Compound  Space group  Method  Remark  Result
Bi$_{2}$SnTi$_{6}$  #189  mBEEF  -  unit cell volume (Z = 1) 176.2 Å³
MnFePtPd  Pmmm  PET-OMat-S (machine-learned potential)  not the ground state  unit cell volume (Z = 1) 57.52 Å³; volume per atom 14.38 Å³